Computed values

When HgSb4Se7 (P-3m1) is calculated with r2SCAN+rVV10, the E_f is -0.25 eV atom⁻¹.